Simulation summary

Q: What does r2SCAN give for MgCN2 (I-42d) (at 300 K)?
A: The CV per unit volume is 1.91 MJ/(m³ K).

Q: What does r²SCAN with HSE06 band edges give for Tm on ZnS(110) (remark: this method failed a lab check: a barrier's change between two contacts on one III–V crystal; this method failed a lab check: a barrier's change between two nitrides or other such compounds on Si or Ge; 4f levels left out)?
A: The electron Schottky barrier is 0.58 eV and the hole Schottky barrier is 2.78 eV.

Q: What does r2SCAN give for the barium molybdenum selenide BaMo3Se3 (P63/m)?
A: The intraband plasma frequency is 2.58 eV, the Fermi-surface rms average of vF is 3.89 ×10⁵ m/s, the ρ0λ product is 38.0 ×10⁻¹⁶ Ω m², the smallest principal plasma frequency is 0.64 eV, the maximum plasma energy ħω_p is 4.37 eV and the ρ × λ (best axis) is 14.9 ×10⁻¹⁶ Ω m².

Task: estimate the r²SCAN + spin-orbit coupling result for n-type carriers in cadmium beryllium selenide Cd3BeSe4 (P-43m).
Answer: maximum S²σ/τ at 300 K 1.5 ×10¹⁰ W/(m K² s), maximum S²σ/τ at 600 K 4.1 ×10¹⁰ W/(m K² s) and maximum S²σ/τ at 900 K 7.3 ×10¹⁰ W/(m K² s)